DFT results

crystal, symmetry, method, mean LO-phonon energy E_LO [meV], clamped-ion dielectric constant ε_∞ for polaron modeling, static dielectric constant used in the polaron calculation
Zn3BeSe4, "P-43m, cubic", r2SCAN, 35, 6.17, 9.0